Simulation summary

Q: What does r2SCAN give for a self-trapped electron in Ag2CdZn3Ga2S8 (P1) (remark: no self-trapped carrier was found)?
A: The polaron self-trapping energy is 0.00 eV.

Task: estimate the r2SCAN+U result for B2Fe3O6 (Pnnm).
Answer: C11 266 GPa, C12 106 GPa, C13 100 GPa, C22 220 GPa, C23 87.5 GPa and C33 229 GPa

Q: What does r2SCAN+rVV10 give for Ga2Se4Te (I4/m)?
A: The high-frequency edge of the phonon DOS is 296 cm⁻¹, the average phonon frequency ⟨ω⟩ is 147 cm⁻¹, the Debye temperature from the mean phonon frequency is 282 K, the largest phonon band gap is 14 cm⁻¹, the zero-point vibrational energy is 27.3 meV/atom and the specific heat cv at 298 K is 0.285 J/(g K).

Task: estimate the HSE06 result for LiRbTe3Zr (P2_1/m).
Answer: theoretical bandgap 0.9 eV

Q: What does r2SCAN give for CaGe2Pd4Y (P-6m2)?
A: The reflection dip wavelength λ_dip is 480 nm and the reflectivity at the bottom of the spectral dip is 29 %.

Task: estimate the r2SCAN+rVV10 result for CrS6Sb2 (C2/m) (calculated at 300 K) (remark: metallic, and in good metals electrons carry most of the heat; the lattice part leaves out scattering by electrons, so may be too high).
Answer: κL 7.1 W/(m·K), isotopically pure κph 7.1 W/(m·K), phonon thermal conductivity κph in grains of size 100 nm 4.1 W/(m·K), thermal diffusivity of the lattice 4.1 mm²/s, CV per unit volume 1.73 MJ/(m³ K) and heat-capacity-weighted phonon–phonon linewidth in per cent of frequency 1.6

Task: estimate the HSE06 with spin–orbit coupling result for holes in LaCuOSe (P4/nmm).
Answer: thermoelectric power at 600 K and a carrier density of 1e+18 cm⁻³ 609 μV/K, thermoelectric power at 600 K and a carrier density of 1e+19 cm⁻³ 413 μV/K, thermoelectric power at 600 K and a carrier density of 1e+20 cm⁻³ 230 μV/K and thermoelectric power at 600 K and a carrier density of 1e+21 cm⁻³ 91 μV/K

Task: estimate the r2SCAN with HSE06 band edges result for a dysprosium-for-copper substitution in RbCu2VS4 (Ama2) (4b (0.25, 0.4, 0.25)) (remark: further charges may be stable).
Answer: number of unpaired electrons outside 4f shells in charge state +2 0.00 and number of unpaired electrons outside 4f shells in charge state +1 1

Task: estimate the MACE-MPA-0 (machine-learned potential) result for LiCdInTe3 (P1).
Answer: mean atomic volume 34 Å³/atom

Q: What does r2SCAN give for ordered Sr0.5Ca0.5O (P4/mmm)?
A: The mean atomic volume is 16 Å³/atom.

Task: estimate the r2SCAN result for Au2MgNb (P4/mmm) (remark: metallic, and in good metals electrons carry most of the heat).
Answer: bulk/shear modulus ratio 2.76, speed of sound (longitudinal) 3.99 km/s, shear-wave speed cs 1.97 km/s, Debye sound velocity vD 2.21 km/s, Debye temp. 255 K and theoretical minimum κL 0.66 W/(m·K)

Q: What does HSE06@PBE give for smithsonite (ZnCO3) (R-3c)?
A: The theoretical smallest direct gap is 6.853 eV.

Task: estimate the r2SCAN+rVV10 result for CaSe4SnSr2 (P2/m).
Answer: mean phonon frequency ⟨ω⟩ for Sr atoms 118 cm⁻¹, mean phonon frequency ⟨ω⟩ for Ca atoms 164 cm⁻¹, mean phonon frequency ⟨ω⟩ for Sn atoms 78 cm⁻¹ and mean phonon frequency ⟨ω⟩ for Se atoms 118 cm⁻¹

Task: estimate the r2SCAN result for As4Na8Ti (Fd-3m) (calculated at 300 K).
Answer: force from third-order IFCs as % of that from second-order IFCs at classical thermal displacements 22, percent 4-phonon contribution to τ⁻¹ of heat-carrying phonons 10 and Wigner coherence term as a percentage of total κL 21

Task: estimate the PBEsol result for ordered ZnS0.6Te0.4 (Imm2) (remark: doubtful).
Answer: mean high-frequency relative permittivity 7.548, directionally averaged lattice thermal conductivity κL at 300 K 8.972 W/(m·K), average lattice thermal conductivity of the isotopically pure crystal at 300 K 9.344 W/(m·K) and orientationally averaged refractive index in the long-wavelength limit 2.747

Task: estimate the r2SCAN result for BCsNa2O3(011) (Pmmn) (top layer CsNa, then O).
Answer: E_surf 0.4 J/m^2

Task: estimate the r2SCAN result for PSbSr2Zn(001) (Cmc2_1) (remark: may be polar).
Answer: E_surf 0.7 J/m^2

Q: What does r2SCAN give for InLaO3 (P6_3cm) (remark: signs depend on the cell's orientation)?
A: The piezoelectric charge coefficient d15 is 0.3 pC/N, the piezoelectric charge coefficient d31 is -1.3 pC/N and the piezoelectric charge coefficient d33 is 2.7 pC/N.

Task: estimate the HSE06 result for BiLaO6Zn2 (R-3).
Answer: formation energy from the elements -1.8 eV per atom

Q: What does PBEsol give for AsBeHMg (P3m1)?
A: The lowest zone-center optical phonon frequency (negative if imaginary) is 135.1 cm⁻¹.

Task: estimate the PET-OMat-S (machine-learned potential) result for CsK2RbSb2Zn (R3m) (in the CsRbK2ZnAs2 lattice).
Answer: lowest zone-center optical phonon frequency (negative if imaginary) 12.35 cm⁻¹

Q: What does r2SCAN with HSE06 band edges give for Dy on AlGaAs2(110) (remark: this method failed a lab check: a barrier's change between two contacts on one III–V crystal; this method failed a lab check: a barrier's change between two nitrides or other such compounds on Si or Ge; 4f levels left out)?
A: The Ec − EF at the interface is 0.64 eV and the EF − Ev at the interface is 1.10 eV.

Task: estimate the HSE06 result for V7O13 (P1).
Answer: magnitude of the largest V magnetic moment within atomic spheres 1.43 μB

Q: What does r2SCAN+rVV10 shifted to the HSE06 gap give for Li2BaIrCl8 (P-1)?
A: The absorption threshold for vertical transitions at α = 10 μm⁻¹ is 1.56 eV and the photovoltaic efficiency limit of a 0.5 μm film from direct optical transitions is 30.7 %.